Computed values

compound & space group & functional & result \\
\hline
TlNpSnBr6 & P-31c & r2SCAN+rVV10 & absolute local spin moment on Np including SOC 3.63 μ_B; total spin moment (SOC included) 3.88 μB per formula unit \\
K1 O6 Rh1 Te1 & P312 & r2SCAN meta-GGA & absolute local spin moment on Rh including SOC 0.86 μ_B \\
Mg2 Mo1 O6 U1 & R3 & r2SCAN+U & absolute local spin moment on U including SOC 0.95 μ_B; absolute local spin moment on Mo including SOC 1.73 μ_B; total spin moment (SOC included) 3.94 μB per formula unit \\
Br2 Cl4 Cs2 Np1 & I4/mmm & r2SCAN+U & absolute local spin moment on Np including SOC 2.74 μ_B \\
Mn1 Rb1 Te2 & I4̄m2 & r2SCAN+rVV10 & absolute local spin moment on Mn including SOC 4.14 μ_B; total spin moment (SOC included) 4.04 μB per formula unit \\
Cs1 F8 Pu2 & C2/m & r2SCAN meta-GGA & absolute local spin moment on Pu including SOC 3.86 μ_B \\
Np1 O8 Ra6 & Fm3̄m & r2SCAN+U & absolute local spin moment on Np including SOC 2.51 μ_B; total spin moment (SOC included) 2.86 μB per formula unit \\
Ir2 K3 O9 Zr1 & P6₃/mmc & r2SCAN meta-GGA & absolute local spin moment on Ir including SOC 0.68 μ_B \\
manganese tungsten oxide & C2/c & r2SCAN+U+rVV10 & absolute local spin moment on Mn including SOC 4.19 μ_B \\
Ir1 Na4 O5 & I4 & r2SCAN meta-GGA & absolute local spin moment on Ir including SOC 0.98 μ_B; absolute local spin moment on O including SOC 0.22 μ_B \\
Mn2Pd9Au & P4/mmm & r2SCAN meta-GGA & absolute local spin moment on Mn including SOC 4.18 μ_B \\
Br2 Cl1 Pa1 & Imm2 & r2SCAN+rVV10 & absolute local spin moment on Pa including SOC 1.37 μ_B \\